DFT results

r2SCAN shifted to the HSE06 gap run on Li2BaSe2 [I4/mmm] finished: calculated absorption onset relative to the band gap = 0.35 eV, direct absorption onset at α = 10 μm⁻¹ = 3.82 eV, direct optical absorption coefficient α at λ = 589 nm = 0.00 per μm, ideal solar cell efficiency for a 0.5 μm thick absorber with direct absorption only = 4.7 %
r2SCAN shifted to the HSE06 gap run on K2Pu3O8(TeO3)2 [P-1] finished: calculated absorption onset relative to the band gap = 0.02 eV, direct absorption onset at α = 10 μm⁻¹ = 2.73 eV, direct optical absorption coefficient α at λ = 589 nm = 0.00 per μm, ideal solar cell efficiency for a 0.5 μm thick absorber with direct absorption only = 8.5 %
r2SCAN+rVV10 shifted to the HSE06 gap run on Rb4AuOBr [I4mm] finished: calculated absorption onset relative to the band gap = 0.10 eV, direct absorption onset at α = 10 μm⁻¹ = 3.41 eV, direct optical absorption coefficient α at λ = 589 nm = 1.4 per μm, ideal solar cell efficiency for a 0.5 μm thick absorber with direct absorption only = 24.0 %
r2SCAN shifted to the HSE06 gap+SOC run on La3BiTe6 [Cmc2_1] finished: calculated absorption onset relative to the band gap = 0.32 eV, direct absorption onset at α = 10 μm⁻¹ = 1.40 eV, direct optical absorption coefficient α at λ = 589 nm = 18 per μm, ideal solar cell efficiency for a 0.5 μm thick absorber with direct absorption only = 20.6 %
r2SCAN shifted to the HSE06 gap run on PdPt2F9 [C2] finished: calculated absorption onset relative to the band gap = 0.03 eV, direct absorption onset at α = 10 μm⁻¹ = 1.16 eV, direct optical absorption coefficient α at λ = 589 nm = 26 per μm, ideal solar cell efficiency for a 0.5 μm thick absorber with direct absorption only = 31.9 %
r2SCAN+rVV10 shifted to the HSE06 gap run on CsTlI4 [P2_1/c] finished: calculated absorption onset relative to the band gap = 0.16 eV, direct absorption onset at α = 10 μm⁻¹ = 2.55 eV, direct optical absorption coefficient α at λ = 589 nm = 0.42 per μm, ideal solar cell efficiency for a 0.5 μm thick absorber with direct absorption only = 18.6 %
r2SCAN+U shifted to the HSE06 gap run on MgFe(SeO4)2 [I-4m2] finished: calculated absorption onset relative to the band gap = 2.32 eV, direct absorption onset at α = 10 μm⁻¹ = 5.53 eV, direct optical absorption coefficient α at λ = 589 nm = 0.00 per μm, ideal solar cell efficiency for a 0.5 μm thick absorber with direct absorption only = 0.3 %
r2SCAN+U shifted to the HSE06 gap run on BiFe2SnO6 [P1] finished: calculated absorption onset relative to the band gap = 1.48 eV, direct absorption onset at α = 10 μm⁻¹ = 3.32 eV, direct optical absorption coefficient α at λ = 589 nm = 0.00 per μm, ideal solar cell efficiency for a 0.5 μm thick absorber with direct absorption only = 3.0 %
r2SCAN shifted to the HSE06 gap run on SrRhTeO6 [P-31c] finished: calculated absorption onset relative to the band gap = 0.10 eV, direct absorption onset at α = 10 μm⁻¹ = 1.98 eV, direct optical absorption coefficient α at λ = 589 nm = 21 per μm, ideal solar cell efficiency for a 0.5 μm thick absorber with direct absorption only = 18.3 %
r2SCAN+rVV10 shifted to the HSE06 gap run on Ba2SbI [R-3m] finished: calculated absorption onset relative to the band gap = 0.08 eV, direct absorption onset at α = 10 μm⁻¹ = 2.15 eV, direct optical absorption coefficient α at λ = 589 nm = 9.6 per μm, ideal solar cell efficiency for a 0.5 μm thick absorber with direct absorption only = 28.3 %
r2SCAN shifted to the HSE06 gap+SOC run on PbSn2I6 [R-3m] finished: calculated absorption onset relative to the band gap = 0.33 eV, direct absorption onset at α = 10 μm⁻¹ = 2.76 eV, direct optical absorption coefficient α at λ = 589 nm = 0.51 per μm, ideal solar cell efficiency for a 0.5 μm thick absorber with direct absorption only = 17.8 %
r2SCAN shifted to the HSE06 gap run on KAtF2 [R-3m] finished: calculated absorption onset relative to the band gap = 2.63 eV, direct absorption onset at α = 10 μm⁻¹ = 5.54 eV, direct optical absorption coefficient α at λ = 589 nm = 0.00 per μm, ideal solar cell efficiency for a 0.5 μm thick absorber with direct absorption only = 0.5 %
r2SCAN shifted to the HSE06 gap run on Li2UPuN4 [I-4m2] finished: calculated absorption onset relative to the band gap = 0.38 eV, direct absorption onset at α = 10 μm⁻¹ = 2.46 eV, direct optical absorption coefficient α at λ = 589 nm = 0.00 per μm, ideal solar cell efficiency for a 0.5 μm thick absorber with direct absorption only = 12.8 %
r2SCAN+rVV10 shifted to the HSE06 gap run on W3Te2Se4 [P-6m2] finished: calculated absorption onset relative to the band gap = 0.54 eV, direct absorption onset at α = 10 μm⁻¹ = 1.74 eV, direct optical absorption coefficient α at λ = 589 nm = 14 per μm, ideal solar cell efficiency for a 0.5 μm thick absorber with direct absorption only = 19.4 %
r2SCAN shifted to the HSE06 gap run on Ba2TmAg5S6 [C2/m] (remark: 4f levels left out) finished: calculated absorption onset relative to the band gap = 0.25 eV, direct absorption onset at α = 10 μm⁻¹ = 3.24 eV, direct optical absorption coefficient α at λ = 589 nm = 0.00 per μm, ideal solar cell efficiency for a 0.5 μm thick absorber with direct absorption only = 10.3 %
r2SCAN shifted to the HSE06 gap run on Hf2Ni2AlBi [I-42d] finished: calculated absorption onset relative to the band gap = 0.37 eV, direct absorption onset at α = 10 μm⁻¹ = 1.35 eV, direct optical absorption coefficient α at λ = 589 nm = 49 per μm, ideal solar cell efficiency for a 0.5 μm thick absorber with direct absorption only = 12.0 %
r2SCAN shifted to the HSE06 gap run on Na8As2S [C2/m] finished: calculated absorption onset relative to the band gap = 0.32 eV, direct absorption onset at α = 10 μm⁻¹ = 2.29 eV, direct optical absorption coefficient α at λ = 589 nm = 8.4 per μm, ideal solar cell efficiency for a 0.5 μm thick absorber with direct absorption only = 22.4 %
r2SCAN shifted to the HSE06 gap run on SrThN2 [R-3m] finished: calculated absorption onset relative to the band gap = 0.11 eV, direct absorption onset at α = 10 μm⁻¹ = 2.48 eV, direct optical absorption coefficient α at λ = 589 nm = 3.5 per μm, ideal solar cell efficiency for a 0.5 μm thick absorber with direct absorption only = 21.3 %
r2SCAN+rVV10 shifted to the HSE06 gap run on InPaI6 [C2/m] finished: calculated absorption onset relative to the band gap = 0.42 eV, direct absorption onset at α = 10 μm⁻¹ = 2.29 eV, direct optical absorption coefficient α at λ = 589 nm = 1.1 per μm, ideal solar cell efficiency for a 0.5 μm thick absorber with direct absorption only = 16.6 %
r2SCAN+rVV10 shifted to the HSE06 gap run on K2AgAlAs2 [Ibam] finished: calculated absorption onset relative to the band gap = 0.24 eV, direct absorption onset at α = 10 μm⁻¹ = 2.61 eV, direct optical absorption coefficient α at λ = 589 nm = 3.6 per μm, ideal solar cell efficiency for a 0.5 μm thick absorber with direct absorption only = 25.3 %
r2SCAN shifted to the HSE06 gap run on CoSF [P2/m] finished: calculated absorption onset relative to the band gap = 0.16 eV, direct absorption onset at α = 10 μm⁻¹ = 2.71 eV, direct optical absorption coefficient α at λ = 589 nm = 0.00 per μm, ideal solar cell efficiency for a 0.5 μm thick absorber with direct absorption only = 12.8 %
r2SCAN shifted to the HSE06 gap+SOC run on Tl2AtBr [R-3m] finished: calculated absorption onset relative to the band gap = 0.18 eV, direct absorption onset at α = 10 μm⁻¹ = 2.43 eV, direct optical absorption coefficient α at λ = 589 nm = 4.4 per μm, ideal solar cell efficiency for a 0.5 μm thick absorber with direct absorption only = 25.3 %
r2SCAN+U shifted to the HSE06 gap run on Ti2O3 [C2/m] finished: calculated absorption onset relative to the band gap = 0.30 eV, direct absorption onset at α = 10 μm⁻¹ = 2.81 eV, direct optical absorption coefficient α at λ = 589 nm = 0.84 per μm, ideal solar cell efficiency for a 0.5 μm thick absorber with direct absorption only = 18.0 %
r2SCAN+rVV10 shifted to the HSE06 gap run on Ba6As2PCl3 [C2/m] finished: calculated absorption onset relative to the band gap = 0.05 eV, direct absorption onset at α = 10 μm⁻¹ = 2.46 eV, direct optical absorption coefficient α at λ = 589 nm = 7.7 per μm, ideal solar cell efficiency for a 0.5 μm thick absorber with direct absorption only = 26.5 %